DFT results

rhombohedral KAlPCl<sub>7</sub> [R3, No. 146] | DFT (PBE) | calculated least direct gap: 4.47 eV
tetragonal yttrium oxyhydroxide | DFT (PBE) | calculated least direct gap: 5.05 eV
trigonal CsCu<sub>3</sub>S<sub>2</sub> [P-3m1, No. 164] | HSE06 hybrid DFT | calculated least direct gap: 2.86 eV
RbKSe3 [Cmc21] | HSE06 hybrid DFT | calculated least direct gap: 1.72 eV